First-principles data

| Crystal | Space group | Case | Theory | Result |
|---|---|---|---|---|
| LiIn₂AsTe₂ | #119 | no spin | DFT (r2SCAN) | ρ_calc 4.98 g/cm^3; cohesive energy 2.94 eV/atom |
| HfTi2Pt4As4 | I-42m | - | DFT (r2SCAN) | ρ_calc 10.49 g/cm^3; average nearest-neighbor distance 2.556 Å; unit-cell parameter a 6.042 Å; lattice parameter c 11.75 Å; mean first-shell distance ⟨R⟩ for the As site 2.723 Å |
| HfTaV₄ | #216 | - | DFT (r2SCAN) | ρ_calc 10 g/cm^3 |
| AgAu2Al3O6 | C2/m | - | DFT (r2SCAN) | ρ_calc 8.47 g/cm^3; E_compound − E_competing phases -3 meV/atom; cohesive energy 5.26 eV/atom |